When tetragonal LiCuAl2Te4 (I-4) is calculated with MS0, the calculated bandgap energy is 2.04 eV.
We ran r2SCAN on a neutral As interstitial in Al4AsSb3 (I-42m) (32-atom cell, from the pure elements) and found that its defect formation enthalpy ΔH_f is 2.72 eV.
We ran r2SCAN on monoclinic Ag2CuF6 (P21/c) (remark: may be too low, without LO-TO splitting) and found that its highest phonon frequency ω_max is 494 1/cm.
When trigonal MgCd2STe2 (P3m1) is calculated with HSE06, the CBM effective mass is 0.16 m_0.
We ran TPSS on Ru2Cu (P63/mmc) and found that its electronic DOS in a window of about ±0.2 eV centered on the Fermi energy is 1.155 states/eV per atom.
When orthorhombic ordered Hf0.75Ti0.25Ir (Imm2) (-1.5% biaxial strain in the (100) plane) is calculated with PBEsol, the V/N is 16.2 Å³ per atom.
When free holes in orthorhombic Al5P3S3 (Pmm2) is calculated with HSE06 with spin–orbit coupling, the maximum PF/τ at 300 K is 12 ×10¹⁰ W/(m K² s), the maximum PF/τ at 600 K is 21 ×10¹⁰ W/(m K² s) and the maximum PF/τ at 900 K is 27 ×10¹⁰ W/(m K² s).
We ran HSE06 with spin–orbit coupling on free holes in tetragonal Cs3CdH5 (I4/mcm) and found that its Seebeck coefficient at 300 K and a carrier concentration of 1e+18 cm⁻³ is 467 μV K⁻¹, its Seebeck coefficient at 300 K and a carrier concentration of 1e+19 cm⁻³ is 273 μV K⁻¹, its Seebeck coefficient at 300 K and a carrier concentration of 1e+20 cm⁻³ is 108 μV K⁻¹ and its Seebeck coefficient at 300 K and a carrier concentration of 1e+21 cm⁻³ is 32 μV K⁻¹.
When rhombohedral V2IrN (R3m) is calculated with r2SCAN, the volume-specific absorption cross-section σ_abs/V of a small sphere in H₂O (400–700 nm) is 8.1 μm²/μm³ and the volume-specific absorption cross-section σ_abs/V of a small sphere in H₂O (700–1350 nm) is 3.3 μm²/μm³.
When hexagonal Ti3Co2In3 (P-62m) is calculated with r2SCAN, the mean Bader charge on titanium atoms is 1.25 e, the mean Bader charge on cobalt atoms is -1.19 e and the mean Bader charge on indium atoms is -0.45 e.
We ran PET-OMat-S+D3(BJ) (machine-learned potential) on trigonal CdZn5Te6 (P3m1) and found that its V/N is 29.2 Å³ per atom.
When tetragonal ZnSeO4 (I-4) is calculated with HSE06, the calculated bandgap energy is 5.31 eV.